Computed values

BaLaPd4In2 in P-6m2 by DFT (r2SCAN) => partial DOS of Ba 5d states at E_F per eV and Ba atom 0.43, partial DOS of La 5d states at E_F per eV and La atom 0.63, partial DOS of La 4f states at E_F per eV and La atom 0.056, partial DOS of Pd 4d states at E_F per eV and Pd atom 0.17, partial DOS of In 5s states at E_F per eV and In atom 0.048, partial DOS of In 5p states at E_F per eV and In atom 0.55
ScZr2P3 in Pnma by DFT (r2SCAN) => partial DOS of Sc 3d states at E_F per eV and Sc atom 0.43, partial DOS of Zr 4d states at E_F per eV and Zr atom 0.65, partial DOS of P 3p states at E_F per eV and P atom 0.11